{"compound": "tetragonal GdRuSi", "space_group": "P4/nmm", "system": "recoil-free γ-ray resonance absorption by ruthenium-99", "method": "r²SCAN", "Ru IS vs. Ru metal [mm/s]": -0.25, "Ru quadrupole coupling constant [mm/s]": 0.59, "electric field gradient Vzz at Ru [×10²¹ V/m²]": 7.62, "Ru-site field-gradient asymmetry parameter": 0.00}
{"compound": "Ti2WRu", "space_group": "P4/mmm", "system": "99Ru Mössbauer spectrum", "method": "r²SCAN", "Ru IS vs. Ru metal [mm/s]": 0.02, "Ru quadrupole coupling constant [mm/s]": -0.22, "electric field gradient Vzz at Ru [×10²¹ V/m²]": -2.87, "Ru-site field-gradient asymmetry parameter": 0.00}
{"compound": "TiCoRuAl", "space_group": "F-43m", "system": "99Ru Mössbauer spectrum", "method": "r²SCAN", "Ru IS vs. Ru metal [mm/s]": -0.15, "Ru quadrupole coupling constant [mm/s]": 0.00}
{"compound": "monoclinic NiRuAs₄", "space_group": "P2/m", "system": "recoil-free γ-ray resonance absorption by ruthenium-99", "method": "r²SCAN", "Ru IS vs. Ru metal [mm/s]": -0.40, "Ru quadrupole coupling constant [mm/s]": 1.04, "electric field gradient Vzz at Ru [×10²¹ V/m²]": 13.4, "Ru-site field-gradient asymmetry parameter": 0.67}
{"compound": "TaCoRuPt", "space_group": "Pmmm", "system": "99Ru Mössbauer spectrum", "method": "r²SCAN", "Ru IS vs. Ru metal [mm/s]": -0.13, "Ru quadrupole coupling constant [mm/s]": 0.45, "electric field gradient Vzz at Ru [×10²¹ V/m²]": 5.86, "Ru-site field-gradient asymmetry parameter": 0.68}
{"compound": "orthorhombic Ca₂Ru₂Ga", "space_group": "Immm", "system": "recoil-free γ-ray resonance absorption by ruthenium-99", "method": "r²SCAN", "Ru IS vs. Ru metal [mm/s]": 0.05, "Ru quadrupole coupling constant [mm/s]": 0.89, "electric field gradient Vzz at Ru [×10²¹ V/m²]": 11.5, "Ru-site field-gradient asymmetry parameter": 0.21}
{"compound": "monoclinic SrLaFeRuO₆", "space_group": "Pc", "system": "recoil-free γ-ray resonance absorption by ruthenium-99", "method": "r²SCAN", "Ru IS vs. Ru metal [mm/s]": -0.25, "Ru quadrupole coupling constant [mm/s]": 0.81, "electric field gradient Vzz at Ru [×10²¹ V/m²]": 10.4, "Ru-site field-gradient asymmetry parameter": 0.25}
{"compound": "monoclinic RuRhPt₂", "space_group": "Cm", "system": "recoil-free γ-ray resonance absorption by ruthenium-99", "method": "r²SCAN", "Ru IS vs. Ru metal [mm/s]": -0.23, "Ru quadrupole coupling constant [mm/s]": 0.17, "electric field gradient Vzz at Ru [×10²¹ V/m²]": 2.21, "Ru-site field-gradient asymmetry parameter": 0.83}
{"compound": "hexagonal Zr₅RuSb₃", "space_group": "P6₃/mcm", "system": "recoil-free γ-ray resonance absorption by ruthenium-99", "method": "r²SCAN", "Ru IS vs. Ru metal [mm/s]": 0.32, "Ru quadrupole coupling constant [mm/s]": -1.13, "electric field gradient Vzz at Ru [×10²¹ V/m²]": -14.6, "Ru-site field-gradient asymmetry parameter": 0.00}
{"compound": "tetragonal Sc₂Ru", "space_group": "I4/mmm", "system": "recoil-free γ-ray resonance absorption by ruthenium-99", "method": "r²SCAN", "Ru IS vs. Ru metal [mm/s]": 0.00, "Ru quadrupole coupling constant [mm/s]": 0.38, "electric field gradient Vzz at Ru [×10²¹ V/m²]": 4.96, "Ru-site field-gradient asymmetry parameter": 0.00}
{"compound": "orthorhombic FeNi₁₄Ru", "space_group": "Amm2", "system": "recoil-free γ-ray resonance absorption by ruthenium-99", "method": "r²SCAN", "Ru IS vs. Ru metal [mm/s]": 0.03, "Ru quadrupole coupling constant [mm/s]": -0.19, "electric field gradient Vzz at Ru [×10²¹ V/m²]": -2.45, "Ru-site field-gradient asymmetry parameter": 0.12}
{"compound": "orthorhombic RuCu₅Zn₆", "space_group": "Immm", "system": "recoil-free γ-ray resonance absorption by ruthenium-99", "method": "r²SCAN", "Ru IS vs. Ru metal [mm/s]": -0.53, "Ru quadrupole coupling constant [mm/s]": -0.21, "electric field gradient Vzz at Ru [×10²¹ V/m²]": -2.72, "Ru-site field-gradient asymmetry parameter": 0.61}
{"compound": "monoclinic Mg₂RuSi₂", "space_group": "C2/m", "system": "recoil-free γ-ray resonance absorption by ruthenium-99", "method": "r²SCAN", "Ru IS vs. Ru metal [mm/s]": -0.26, "Ru quadrupole coupling constant [mm/s]": -0.33, "electric field gradient Vzz at Ru [×10²¹ V/m²]": -4.22, "Ru-site field-gradient asymmetry parameter": 0.91}